| compound | symmetry | case | measured | method | remark | result |
|---|---|---|---|---|---|---|
| Ti2AlC | R3m | - | Ti2AlC (MAX phase): resistivity = 36 μΩ cm (300 K, residual resistivity ratio 4.9); Ti2AlC (P63/mmc): resistivity = 22.6 μΩ cm (298 K, electrical conductivity) | PBEsol | - | ρ_ab (phonon-limited, 300 K) 9.634 μΩ-cm; phonon-limited electrical resistivity ρ_c at 300 K 71.19 μΩ-cm; λ_ep 0.160; electron MFP at 300 K 14.12 nm |
| SrGa2 | #194 | - | - | PBEsol | doubtful | ρ_ab (phonon-limited, 300 K) 40.48 μΩ-cm |
| MgLaNiSi2 | #119 | on the lattice of MgLaPdSi2 | - | PBEsol | - | ρ_ab (phonon-limited, 300 K) 17.80 μΩ-cm; phonon-limited electrical resistivity ρ_c at 300 K 27.58 μΩ-cm; λ_ep 0.214; electron MFP at 300 K 11.69 nm |
| Zr2AlO | #194 | - | - | r2SCAN | - | ρ_ab (phonon-limited, 300 K) 60.89 μΩ-cm; phonon-limited electrical resistivity ρ_c at 300 K 91.25 μΩ-cm; λ_ep 0.590; electron MFP at 300 K 2.881 nm |
| BaMg2Au | #160 | - | - | r2SCAN | - | ρ_ab (phonon-limited, 300 K) 24.99 μΩ-cm; phonon-limited electrical resistivity ρ_c at 300 K 59.67 μΩ-cm; λ_ep 0.484; electron MFP at 300 K 5.915 nm |
| MgSc3Cu2 | #123 | on the lattice of MgSc3Ru2 | - | r2SCAN | - | ρ_ab (phonon-limited, 300 K) 32.31 μΩ-cm; phonon-limited electrical resistivity ρ_c at 300 K 38.83 μΩ-cm; λ_ep 0.453; electron MFP at 300 K 4.504 nm |
| LuRu2Ga2B | P4/mmm | - | - | r2SCAN | - | ρ_ab (phonon-limited, 300 K) 28.37 μΩ-cm; phonon-limited electrical resistivity ρ_c at 300 K 29.85 μΩ-cm; λ_ep 0.317; electron MFP at 300 K 8.300 nm |